Computed values

compound & space group & functional & remark & result \\
\hline
SnBi2Se4 & No. 166 & r2SCAN with spin–orbit coupling & The undoped crystal's own electrons and holes change the coefficient by 10 μV/K or more up to 10¹⁹ per cm³ at 300 K, up to 10²⁰ at 600 K and up to 10²⁰ at 900 K, and the second set's often at heavier doping and lower temperature too. Those values hang on the gap, and on giving electrons and holes the same relaxation time. r2SCAN usually makes a gap too narrow. HSE06 gives these bands a gap of 0.20 eV & undoped a-axis Seebeck coefficient at 300 K -58 μV/K; Seebeck tensor component Scc at 300 K without doping 251 μV/K; Seebeck tensor component Scc at 600 K without doping 304 μV/K; Seebeck tensor component Scc at 900 K without doping 309 μV/K \\
cubic Sn2K2O3 & - & HSE06 with spin–orbit coupling & - & intrinsic S at 900 K 526 μV/K \\
YSe2 & No. 14 & r2SCAN with spin–orbit coupling & The undoped crystal's own electrons and holes change the coefficient by 10 μV/K or more up to 10¹⁹ per cm³ at 600 K and up to 10¹⁹ at 900 K, and the second set's often at heavier doping and lower temperature too. Those values hang on the gap, and on giving electrons and holes the same relaxation time. r2SCAN usually makes a gap too narrow. HSE06 gives these bands a gap of 0.54 eV & thermoelectric power of the undoped crystal along its least conducting principal axis at 300 K -450 μV/K; thermoelectric power of the undoped crystal along its least conducting principal axis at 600 K -307 μV/K; thermoelectric power of the undoped crystal along its least conducting principal axis at 900 K -260 μV/K \\
RhIn7GeO8 & No. 216 & r2SCAN with spin–orbit coupling & The undoped crystal's own electrons and holes change the coefficient by 10 μV/K or more up to 10¹⁹ per cm³ at 900 K, and the second set's often at heavier doping and lower temperature too. Those values hang on the gap, and on giving electrons and holes the same relaxation time. r2SCAN usually makes a gap too narrow. HSE06 gives these bands a gap of 1.66 eV; The holes are so heavy that they may hop rather than move in bands, which the calculation assumes & intrinsic S at 900 K -498 μV/K \\
InCdAgS3 & No. 8 & HSE06 with spin–orbit coupling & - & intrinsic S at 900 K -438 μV/K \\
Ga4HgP4Se & No. 160 & HSE06 with spin–orbit coupling & - & undoped a-axis Seebeck coefficient at 900 K -530 μV/K; Seebeck tensor component Scc at 900 K without doping -1053 μV/K \\
MgBaGe & No. 129 & r2SCAN with spin–orbit coupling & The undoped crystal's own electrons and holes change the coefficient by 10 μV/K or more up to 10²⁰ per cm³ at 300 K, up to 10²⁰ at 600 K and up to 10²¹ at 900 K, and the second set's often at heavier doping and lower temperature too. Those values hang on the overlap, and on giving electrons and holes the same relaxation time. r2SCAN can close a real gap. HSE06 gives these bands no gap & intrinsic S at 300 K 14 μV/K; intrinsic S at 600 K 24 μV/K; intrinsic S at 900 K 28 μV/K \\
HgAg2SiTe3Se & No. 8 & r2SCAN with spin–orbit coupling & The undoped crystal's own electrons and holes change the coefficient by 10 μV/K or more up to 10¹⁸ per cm³ at 600 K and up to 10¹⁹ at 900 K, and the second set's often at heavier doping and lower temperature too. Those values, of which some even have their sign reversed, hang on the gap, and on giving electrons and holes the same relaxation time. r2SCAN usually makes a gap too narrow. HSE06 gives these bands a gap of 0.83 eV & intrinsic Seebeck coefficient along the direction of highest electrical conductivity at 300 K -116 μV/K; intrinsic Seebeck coefficient along the direction of highest electrical conductivity at 600 K -160 μV/K; intrinsic Seebeck coefficient along the direction of highest electrical conductivity at 900 K -184 μV/K; S (undoped, second-best conducting axis, 300 K) -203 μV/K; S (undoped, second-best conducting axis, 600 K) -205 μV/K; S (undoped, second-best conducting axis, 900 K) -231 μV/K \\
BiLaO4 & No. 15 & r2SCAN with spin–orbit coupling & The undoped crystal's own electrons and holes change the coefficient by 10 μV/K or more up to 10¹⁸ per cm³ at 900 K, and the second set's often at heavier doping and lower temperature too. Those values hang on the gap, and on giving electrons and holes the same relaxation time. r2SCAN usually makes a gap too narrow. HSE06 gives these bands a gap of 2.49 eV & intrinsic Seebeck coefficient along the direction of highest electrical conductivity at 900 K -756 μV/K; S (undoped, second-best conducting axis, 900 K) -706 μV/K; thermoelectric power of the undoped crystal along its least conducting principal axis at 900 K -709 μV/K \\
2H-WS2 & P63/mmc & HSE06 with spin–orbit coupling & - & intrinsic S at 900 K -92 μV/K \\
MgCaBaSbP & No. 36 & r2SCAN with spin–orbit coupling & The undoped crystal's own electrons and holes change the coefficient by 10 μV/K or more up to 10¹⁸ per cm³ at 900 K, and the second set's often at heavier doping and lower temperature too. Those values hang on the gap, and on giving electrons and holes the same relaxation time. r2SCAN usually makes a gap too narrow. HSE06 gives these bands a gap of 1.19 eV & undoped a-axis Seebeck coefficient at 600 K -341 μV/K; undoped a-axis Seebeck coefficient at 900 K -247 μV/K; thermoelectric power of the undoped crystal parallel to the b axis at 600 K -364 μV/K; thermoelectric power of the undoped crystal parallel to the b axis at 900 K -220 μV/K; Seebeck tensor component Scc at 600 K without doping 100 μV/K; Seebeck tensor component Scc at 900 K without doping 55 μV/K \\
Te3Se4 & C2/m & HSE06 with spin–orbit coupling & - & thermoelectric power of the undoped crystal along its least conducting principal axis at 300 K -4 μV/K; thermoelectric power of the undoped crystal along its least conducting principal axis at 600 K -10 μV/K; thermoelectric power of the undoped crystal along its least conducting principal axis at 900 K -10 μV/K \\
Ca2Sb2O2Se3 & C2/m & r2SCAN with spin–orbit coupling & The undoped crystal's own electrons and holes change the coefficient by 10 μV/K or more up to 10¹⁸ per cm³ at 600 K and up to 10¹⁹ at 900 K, and the second set's often at heavier doping and lower temperature too. Those values hang on the gap, and on giving electrons and holes the same relaxation time. r2SCAN usually makes a gap too narrow. HSE06 gives these bands a gap of 0.63 eV & intrinsic S at 300 K 48 μV/K; intrinsic S at 600 K 1 μV/K; intrinsic S at 900 K -11 μV/K \\
Cu2In2Te3S & C2 & r2SCAN with spin–orbit coupling & The undoped crystal's own electrons and holes change the coefficient by 10 μV/K or more up to 10¹⁸ per cm³ at 600 K and up to 10¹⁹ at 900 K, and the second set's often at heavier doping and lower temperature too. Those values, of which some even have their sign reversed, hang on the gap, and on giving electrons and holes the same relaxation time. r2SCAN usually makes a gap too narrow. HSE06 gives these bands a gap of 0.85 eV & thermoelectric power of the undoped crystal along its least conducting principal axis at 300 K -450 μV/K; thermoelectric power of the undoped crystal along its least conducting principal axis at 600 K -212 μV/K; thermoelectric power of the undoped crystal along its least conducting principal axis at 900 K -137 μV/K \\
CdGeAsP & Cc & r2SCAN with spin–orbit coupling & The undoped crystal's own electrons and holes change the coefficient by 10 μV/K or more up to 10¹⁸ per cm³ at 900 K, and the second set's often at heavier doping and lower temperature too. Those values hang on the gap, and on giving electrons and holes the same relaxation time. r2SCAN usually makes a gap too narrow. HSE06 gives these bands a gap of 1.06 eV & intrinsic S at 600 K -356 μV/K; intrinsic S at 900 K -244 μV/K \\
Nb2PdS6 & C2/m & HSE06 with spin–orbit coupling & - & thermoelectric power of the undoped crystal along its least conducting principal axis at 300 K 57 μV/K; thermoelectric power of the undoped crystal along its least conducting principal axis at 600 K 15 μV/K; thermoelectric power of the undoped crystal along its least conducting principal axis at 900 K -51 μV/K \\